Simulation summary

Calculations on amorphous La35Al33Hf32 oxide with r2SCAN+rVV10 (remark: a learned potential made the glass) yield a phonon entropy at 300 K of 2.45 k_B per atom and a zero-point energy (ZPE) of 68.5 meV/atom.
Calculations on Ti-La-O glass (cation ratio Ti:La = 61:39) with r2SCAN+rVV10 (remark: a learned potential made the glass) yield a phonon entropy at 300 K of 2.44 k_B per atom and a zero-point energy (ZPE) of 66.6 meV/atom.
With r2SCAN+rVV10, we obtain for SiN<sub>0.562</sub> glass (mass density 2.362 g cm⁻³) (remark: a learned potential made the glass) a phonon entropy at 300 K of 1.73 k_B per atom and a zero-point energy (ZPE) of 86.4 meV/atom.
Calculations on non-crystalline iron-yttrium-boron (60 at.% Fe, 8 at.% Y and 32 at.% B) with r2SCAN (remark: a learned potential made the glass) yield a phonon entropy at 300 K of 2.80 k_B per atom and a zero-point energy (ZPE) of 55.0 meV/atom.
With r2SCAN+rVV10, we obtain for amorphous Ge49Sb12Se39 (remark: a learned potential made the glass) a phonon entropy at 300 K of 4.81 k_B per atom and a zero-point energy (ZPE) of 26.4 meV/atom.
With r2SCAN, we obtain for non-crystalline molybdenum-tungsten-nickel-silicon (38 at.% Mo, 18 at.% W, 13 at.% Ni and 31 at.% Si) (remark: a learned potential made the glass) a phonon entropy at 300 K of 3.46 k_B per atom and a zero-point energy (ZPE) of 40.3 meV/atom.
With r2SCAN+rVV10, we obtain for tin-germanium-antimony-tellurium glass (12 at.% Sn, 30 at.% Ge, 19 at.% Sb and 39 at.% Te) (remark: a learned potential made the glass) a phonon entropy at 300 K of 5.59 k_B per atom and a zero-point energy (ZPE) of 20.2 meV/atom.
Calculations on non-crystalline tungsten-niobium-silicon (57 at.% W, 12 at.% Nb and 31 at.% Si) with r2SCAN (remark: a learned potential made the glass) yield a phonon entropy at 300 K of 3.75 k_B per atom and a zero-point energy (ZPE) of 37.8 meV/atom.
With r2SCAN+rVV10, we obtain for Hf-Nb-O glass (cation ratio Hf:Nb = 75:25) (remark: a learned potential made the glass) a phonon entropy at 300 K of 2.37 k_B per atom and a zero-point energy (ZPE) of 69.5 meV/atom.
With r2SCAN+rVV10, we obtain for germanium-selenium glass (47 at.% Ge and 53 at.% Se) (remark: a learned potential made the glass) a phonon entropy at 300 K of 4.82 k_B per atom and a zero-point energy (ZPE) of 26.5 meV/atom.
Calculations on Si<sub>39.4</sub>B<sub>2.1</sub>O<sub>11.7</sub>N<sub>46.8</sub> glass with r2SCAN+rVV10 (remark: a learned potential made the glass) yield a phonon entropy at 300 K of 1.24 k_B per atom and a zero-point energy (ZPE) of 112 meV/atom.
Calculations on Si-Ge-W-Ti-O glass (cation ratio Si:Ge:W:Ti = 40:28:24:8) with r2SCAN+rVV10 (remark: a learned potential made the glass) yield a phonon entropy at 300 K of 2.18 k_B per atom and a zero-point energy (ZPE) of 87.5 meV/atom.